1. CoNi5Al (I4mm): EAM (force field) unit cell volume (Z = 2) 163.1 Å³
2. In3Ga2Sb5 (I-4m2): DFT-r2SCAN unit cell volume (20 atoms) 652.3 Å³
3. Zn4Te3Se (I-42m): DFT-r2SCAN unit cell volume 432.3 Å³, number of formula units Z 2
4. K7LiS4 (P-43m): vdW-DF2 unit cell volume (12 atoms) 391.0 Å³
5. LaAs (F-43m): PBE+D3 unit cell volume 313.0 Å³, number of formula units Z 4
6. lanthanum diselenide (LaSe2) (C2/m): DFT-PBEsol unit cell volume (12 atoms) 341.4 Å³, volume per atom 28.45 Å³
7. Ta2CoP (Amm2): SevenNet-0 (machine-learned potential) (remark: doubtful: it relaxed to a cell whose proportions differ from the given one's by over 8%) unit cell volume (8 atoms) 115.0 Å³
8. B2NP (P3m1): DFT-PBE unit cell volume 35.44 Å³, number of atoms in the cell 4, volume per atom 8.860 Å³
9. AuGaAl (R-3m): DFT-PBEsol unit cell volume (hexagonal axes, Z = 6) 330.4 Å³
10. Y2Ni8GaAl (Cmmm): DFT-PBEsol unit cell volume 326.6 Å³, number of formula units Z 2
11. AuCuBi2O2Se2 (P-4m2): MACE-MPA-0 (machine-learned potential) unit cell volume (8 atoms) 149.6 Å³, volume per atom 18.70 Å³
12. Cs3Rb3Cl2Br4 (C2): HSE12 unit cell volume (24 atoms) 1050 Å³